Simulation summary

## monoclinic CsLiGa2Te2Se2 (space group P2)
r2SCAN+rVV10 results
net magnetic moment: 0.00 μB per formula unit

## Zn2Ni2O5 (space group Cm)
r2SCAN+U results
remark: the magnetic order is undecided
net moment: 1.27 μB/formula unit

## orthorhombic TiTaC (space group Pnma)
DFT-r2SCAN results
total magnetic moment per formula unit: 0.00 μB

## rutile chromium dioxide (space group P4_2/mnm)
DFT-r2SCAN results
remark: not the ground state
magnetic moment: 0.00 μB per formula unit

## Ti3C (space group Fddd)
DFT-r2SCAN results
net magnetic moment: 0.00 μB per formula unit

## Y6Co2In (space group Immm)
r2SCAN+rVV10 results
net moment m per formula unit: 0.37 μ_B

## CaCo2As2 (space group I4/mmm)
DFT-HSE06 results
net magnetic moment: 1.79 μB per formula unit

## rhombohedral NbMnBe2 (space group R-3m)
DFT-r2SCAN results
total magnetic moment: 0.00 μB/formula unit

## orthorhombic SrAg2SnSe4 (space group Ama2)
HSEsol results
total magnetic moment per formula unit: 0.00 μB

## orthorhombic Cu2PtSe6 (space group Pnnm)
DFT-r2SCAN results
total magnetic moment: 0.00 μB/formula unit

## rhombohedral Li2GeTeO6 (space group R3)
DFT-r2SCAN results
magnetic moment: 0.00 μB per formula unit

## monoclinic ZrV2O5 (space group P2_1/c)
r2SCAN+U results
net magnetic moment: 0.00 μB per formula unit